Calculated properties

| Formula | Symmetry | Case | Theory | Remark | Result |
|---|---|---|---|---|---|
| SrCaAlSi₂ | Pnma, orthorhombic | - | DFT-PBEsol | - | theoretical band gap 0.0 eV |
| TlPbI3 | Cmcm | electrons | r2SCAN + spin-orbit coupling | - | highest power factor over relaxation time (300 K) 6.3 ×10¹⁰ W/(m K² s); highest power factor over relaxation time (600 K) 13 ×10¹⁰ W/(m K² s); highest power factor over relaxation time (900 K) 19 ×10¹⁰ W/(m K² s) |
| TiNi₄Au | F4̄3m, cubic | - | DFT (LDA) | - | density of states within about 0.2 eV of the Fermi level 0.625 states/eV per atom |
| Mn₂Te₃ | P6₃/mcm, hexagonal | - | DFT (r2SCAN) | - | absorption of a small sphere in water (400 to 700 nm) 25 μm²/μm³; absorption of a small sphere in water (700 to 1350 nm) 8.0 μm²/μm³ |
| Rb₃AcNp₂Te₆ | C2/m, monoclinic | - | r2SCAN+rVV10 | - | electron mass (along b) 0.38 m_e; electron mass (at 3° from the normal to the bc plane) 0.61 m_e; electron mass (at 3° from c) 0.83 m_e |
| TlScP₂Se₇ | C2, monoclinic | - | r2SCAN+rVV10 | - | electron density of states mass 1.1 m_e; effective density of conduction states at 300 K 3e+19 per cm³; distance to the next conduction band 0.40 eV; hole mass 1.3 m_e; hole density of states mass 2.9 m_e; effective density of valence states at 300 K 1.2e+20 per cm³ |
| ScGa₂Ge | P4/mmm, tetragonal | - | DFT (r2SCAN) | - | shear modulus 31 GPa; Young's modulus 83 GPa |
| MgPd₄Zn₂Sn | P4/mmm, tetragonal | - | DFT (r2SCAN) | - | resistivity times mean free path along worst axis 11.5 ×10⁻¹⁶ Ω m² |
| YMgPt₄Si₂ | Amm2, orthorhombic | - | DFT (r2SCAN) | metallic, and in good metals electrons carry most of the heat | bulk over shear modulus 2.78; longitudinal sound speed 4.45 km/s; transverse sound speed 2.19 km/s; mean sound speed 2.46 km/s; Debye temperature 288 K; minimum lattice thermal conductivity 0.76 W/(m K) |
| ZrPtSn | F4̄3m, cubic | - | DFT (r2SCAN) | - | largest Pockels coefficient 0.19 pm/V; largest n3r 12.0 pm/V; largest n3r over the permittivity along the field 0.61 pm/V; refractive index 3.949 |
| YPtSbO₆ | P312, trigonal | - | DFT-PBEsol | - | density 7.31 g/cm³; energy above competing phases -3 meV/atom |
| antiperovskite Co₃MgC | - | - | MACE-MPA-0 (machine-learned potential) | - | lowest optical phonon at the zone centre (negative if imaginary) 128.7 cm⁻¹ |
| LaSnSbO₆ | P312, trigonal | p-type conduction | r2SCAN + spin-orbit coupling | - | Seebeck coefficient at 300 K (doping 1e+18 per cm³) 794 μV/K; Seebeck coefficient at 300 K (doping 1e+19 per cm³) 595 μV/K; Seebeck coefficient at 300 K (doping 1e+20 per cm³) 397 μV/K; Seebeck coefficient at 300 K (doping 1e+21 per cm³) 198 μV/K |
| Na₆HgF₁₂ | R3̄, rhombohedral | - | hybrid DFT (HSE06) | - | theoretical gap of one spin 7.24 eV |
| Zr4CuZn | P4/mcc | - | DFT (r2SCAN) | - | electrons per atom (filled shells, Zr 4d) 3.2; band centre from the Fermi level (filled shells, Zr 4d) -1.26 eV; electrons per atom (filled shells, Cu 3d) 9.6; band centre from the Fermi level (filled shells, Cu 3d) -3.46 eV; electrons per atom (filled shells, Zn 3d) 9.9; band centre from the Fermi level (filled shells, Zn 3d) -7.25 eV |
| Hf₃O₃N₂ | Cm, monoclinic | T = 300 K | DFT (r2SCAN) | - | frequency below which heat is carried in 100 nm grains (50%) 82 cm-1; frequency below which heat is carried in 100 nm grains (90%) 199 cm-1 |
| MoAl₄ | Cm, monoclinic | T = 300 K | DFT (r2SCAN) | - | median free path (heat carriers) 20 nm; median speed (heat carriers) 3.7 km/s; median lifetime (heat carriers) 5.5 ps |
| Ca₂NiPt₄Si₃ | P4̄m2, tetragonal | - | DFT (r2SCAN) | elastically unstable | elastic constant (C11) 169 GPa; elastic constant (C12) 87.8 GPa; elastic constant (C13) 142 GPa; elastic constant (C33) 200 GPa; elastic constant (C44) 34.3 GPa; elastic constant (C66) -11.7 GPa |
| AgSe | Pa3̄, cubic | - | DFT (r2SCAN) | - | shear modulus 5 GPa; Young's modulus 14 GPa |
| UCo₂ | Fd3̄m, cubic | - | OFR2 | - | net magnetic moment 0.0 μB per atom |
| Fr₃PbHg₂F₉ | P3̄m1, trigonal | - | DFT (r2SCAN) | - | nearest neighbours (Hg–F) 2.30 Å; nearest neighbours (Pb–F) 2.41 Å; nearest neighbours (Fr–F) 3.27 Å |
| RuCu2Zn5 | I4/mmm | - | DFT (r2SCAN) | - | bulk modulus 146 GPa |
| Sc₃Rh₂Au | P4/mmm, tetragonal | - | DFT (r2SCAN) | - | reflectance (450 nm) 29 %; reflectance (550 nm) 41 %; reflectance (633 nm) 56 %; reflectance (650 nm) 59 % |
| CuAu₃Ge | P2₁/m, monoclinic | - | hybrid DFT (HSE06) | - | theoretical band gap 0.0 eV |